* La2MgPd4Ge3 [P-4m2]: r2SCAN optical absorption per unit volume of a small spherical particle in water between 400 and 700 nm 23 μm²/μm³, optical absorption per unit volume of a small spherical particle in water between 700 and 1350 nm 7.7 μm²/μm³